Simulation summary

When PtGeSi (#189) is calculated with PET-OMat-S (machine-learned potential), the lowest optical phonon at the zone centre (negative if imaginary) is -87.53 cm⁻¹.

When mobile electrons in Cs₂AgTaS₄ (#70) is calculated with HSE06 + spin-orbit coupling, the highest power factor over relaxation time (300 K) is 7.9 ×10¹⁰ W/(m K² s), the highest power factor over relaxation time (600 K) is 12 ×10¹⁰ W/(m K² s) and the highest power factor over relaxation time (900 K) is 13 ×10¹⁰ W/(m K² s).

When ThHg₂ (#194) is calculated with PBEsol + spin-orbit coupling, the resistivity rise at 300 K is 0.34 % per K, the resistivity at 77 K is 16 μΩ cm, the resistivity of 8nm wire along best of three axes at 300 K is 110 μΩ cm, the current weighted mean free path at 300 K is 8.5 nm, the Drude lifetime at 300 K is 16 fs and the electronic thermal conductivity by Wiedemann Franz at 300 K is 9.9 W/(m K).

We ran r2SCAN on Y₂Mg₂Ru (#139) and found that its field gradient Vzz (Y) is 1.18 ×10²¹ V/m², its field gradient's asymmetry (Y) is 0.00, its field gradient Vzz (Mg) is 0.03 ×10²¹ V/m², its field gradient Vzz (Ru) is 5.48 ×10²¹ V/m², its field gradient's asymmetry (Ru) is 0.00 and its quadrupole coupling size (Ru) is 61.0 MHz.

When CuHgSe2 (I-42d) is calculated with r2SCAN, the formation energy is -0.20 eV per atom.

We ran r2SCAN on Nb₃RuIr₂ (#65) and found that its plasma frequency is 7.04 eV, its rms Fermi velocity is 5.99 ×10⁵ m/s, its resistivity times mean free path is 6.39 ×10⁻¹⁶ Ω m², its lowest plasma frequency is 6.82 eV, its highest plasma frequency is 7.42 eV and its resistivity times mean free path along best axis is 5.68 ×10⁻¹⁶ Ω m².

When a neutral vanadium-on-Ir antisite (site 2 of 2) in VMoIr₆ (#187) (24-atom cell, from the pure elements) is calculated with HSE06 (remark: doubtful: it includes the strain energy of another functional's geometry), the formation energy is -0.02 eV.

When K₂Ag₂ZrS₄ (#21) is calculated with r2SCAN+rVV10, the electron mass (along a) is 0.43 m_e, the electron mass (along b) is 0.43 m_e and the electron mass (along c) is 0.53 m_e.

We ran r2SCAN on Pb4Zr3TiO12 (Cm) (remark: signs depend on the cell's orientation) and found that its piezoelectric strain coefficient (d31) is 46.3 pC/N, its piezoelectric strain coefficient (d32) is 15.4 pC/N, its piezoelectric strain coefficient (d33) is -72.7 pC/N and its piezoelectric strain coefficient (d35) is 25.3 pC/N.

We ran r2SCAN+rVV10 on amorphous In71Ga16Si13 oxide (remark: a learned potential made the glass) and found that its density is 6.093 g/cm³, its Young's modulus is 101.072 GPa, its mean coordination of the cations is 5.261, its mean bond length is 2.064 Å and its formation energy is -1.997 eV/atom.

We ran r2SCAN on Ba₂Ir₂Zn (#166) and found that its density is 7.185 g/cm³, its mean distance to the nearest neighbour is 2.683 Å, its lattice constant a is 4.496 Å, its lattice constant c is 28.69 Å and its mean distance from the Ir site to its 7 nearest neighbours is 2.635 Å.

We ran r2SCAN on HfPdAg (#129) and found that its bulk modulus is 148 GPa.